Simulation summary

wurtzite GaP in P63mc, Fe substituting for Ga, 1 in 18 by PBEsol -> net spin moment of the cell 3 μB, largest spin moment on one atom 2.356 μB
MgCd2Se3 (magnesium cadmium selenide) in P1, triclinic, Bi_{Se} defect (site 1 of 6), 1 out of 12 by r2SCAN (remark: doubtful: the moment doesn't fit the electron count, so bands are partly filled on this k-mesh) -> net spin moment of the cell 0.778 μB, largest spin moment on one atom 0.258 μB
BaCa2MgSi2O8 in P-3, Ag substituting for Ca, 1 in 6 by PBEsol -> net spin moment of the cell 1 μB, largest spin moment on one atom 0.366 μB
As2CuMg2O8 in P-1, triclinic, neutral He_{i} defect, 26 atoms per supercell by PBEsol -> net spin moment of the cell 2 μB, largest spin moment on one atom 0.626 μB
Ca2LaRuO6 (calcium lanthanum ruthenium oxide) in R-3, rhombohedral, Fe_{Ru} defect, 1 out of 4 by PBEsol (remark: doubtful: the moment doesn't fit the electron count, so bands are partly filled on this k-mesh) -> net spin moment of the cell 11.85 μB, largest spin moment on one atom 2.369 μB
BGa4P5 in R3m, rhombohedral, neutral v_{P} defect (site 1 of 5), 40 atoms per supercell by r2SCAN -> net spin moment of the cell 1 μB, largest spin moment on one atom 0.217 μB
O8Si3Zr in Cmmm, orthorhombic, neutral v_{Si} defect (site 2 of 2), 24 atoms per supercell by AM05 -> net spin moment of the cell 1.948 μB, largest spin moment on one atom 0.515 μB
ISSb in C2/m, monoclinic, Te_{I} defect, 1 out of 12 by OFR2 -> net spin moment of the cell 0.942 μB, largest spin moment on one atom 0.319 μB
CsInBr2 in C2/c, neutral Br vacancy, 32-atom cell by PBEsol -> net spin moment of the cell 1 μB, largest spin moment on one atom 0.160 μB
LaZnF5 (lanthanum zinc fluoride) in C2/c, monoclinic, neutral v_{La} defect, 28 atoms per supercell by vdW-DF-cx -> net spin moment of the cell 3 μB, largest spin moment on one atom 0.367 μB